Computed values

With r2SCAN meta-GGA, we obtain for HfZn8 in I4/mmm a N(EF) of 0.30 per eV per atom.
Calculations on Sc2InAl2 in Cmmm with r2SCAN meta-GGA yield a N(EF) of 0.55 per eV per atom.
With r2SCAN meta-GGA, we obtain for CsRb6KO in P1 a N(EF) of 0.63 per eV per atom.
Calculations on Ba2AlZrS5 in Cmc21 with r2SCAN+rVV10 yield a N(EF) of 0.25 per eV per atom.
With r2SCAN+rVV10, we obtain for NiTh5Se4 in I4/m a N(EF) of 0.65 per eV per atom.
Calculations on Fe2Pd2Pt in Immm with r2SCAN meta-GGA yield a N(EF) of 0.62 per eV per atom.
Calculations on SrCa2Pd6PtB2 in R-3m with r2SCAN meta-GGA yield a N(EF) of 0.21 per eV per atom.
With r2SCAN meta-GGA, we obtain for Pd7SnBi2P2 in I4/mmm a N(EF) of 0.33 per eV per atom.
Calculations on LiCa2Ge3 in Pnnm with r2SCAN meta-GGA yield a N(EF) of 0.17 per eV per atom.
With r2SCAN meta-GGA, we obtain for SrCaCu2Ge2 in P-3m1 a N(EF) of 0.62 per eV per atom.
With r2SCAN meta-GGA, we obtain for Sr6Zn2N in P21/c a N(EF) of 0.33 per eV per atom.
With r2SCAN meta-GGA, we obtain for Pt2ZnIn in P4/mmm a N(EF) of 0.33 per eV per atom.
With r2SCAN meta-GGA, we obtain for Ag6AuZn in Amm2 a N(EF) of 0.28 per eV per atom.
Calculations on Hf4CuSi3 in Pmm2 with r2SCAN meta-GGA yield a N(EF) of 0.48 per eV per atom.
With r2SCAN meta-GGA, we obtain for Ag2Zn2Al3 in P21/c a N(EF) of 0.30 per eV per atom.
With r2SCAN+rVV10, we obtain for Y4Bi2SbAs in P2/m a N(EF) of 0.12 per eV per atom.
With r2SCAN meta-GGA, we obtain for FePSe in Pmn21 a N(EF) of 0.10 per eV per atom.
With r2SCAN meta-GGA, we obtain for V2NiPt3 in Pmm2 a N(EF) of 0.63 per eV per atom.
Calculations on Gd4Zn5Ge6 in Cmc21 with r2SCAN meta-GGA yield a N(EF) of 0.079 per eV per atom.
Calculations on La3Cu2Si4 in C2/m with r2SCAN meta-GGA yield a N(EF) of 0.41 per eV per atom.
Calculations on V3Ni4Pt4 in Immm with r2SCAN meta-GGA yield a N(EF) of 1.00 per eV per atom.
Calculations on PtInGa in P-62m with r2SCAN meta-GGA yield a N(EF) of 0.40 per eV per atom.
With r2SCAN+rVV10, we obtain for Cs3Pb2Cl9 in P-3m1 a N(EF) of 0.045 per eV per atom.
With r2SCAN meta-GGA, we obtain for YMgAg4Al2 in R-3m a N(EF) of 0.43 per eV per atom.
With r2SCAN+U, we obtain for Np2O4F in C2/m a N(EF) of 0.14 per eV per atom.
With r2SCAN meta-GGA, we obtain for CuAgZn5 in P4/mmm a N(EF) of 0.27 per eV per atom.
Calculations on ScSe3 in Cmcm with r2SCAN+rVV10 yield a N(EF) of 0.16 per eV per atom.
With r2SCAN meta-GGA, we obtain for Sr2CuAu3Sn4 in P-4m2 a N(EF) of 0.35 per eV per atom.
Calculations on Zr6PtGa in Pm-3 with r2SCAN meta-GGA yield a N(EF) of 1.13 per eV per atom.
With r2SCAN meta-GGA, we obtain for Ca3NiPd2Pt6 in R-3m a N(EF) of 0.52 per eV per atom.
With r2SCAN meta-GGA, we obtain for Sr2NiRh3Sb4 in P-4m2 a N(EF) of 0.55 per eV per atom.
With r2SCAN meta-GGA, we obtain for LaScHfIr2 in I-4m2 a N(EF) of 0.72 per eV per atom.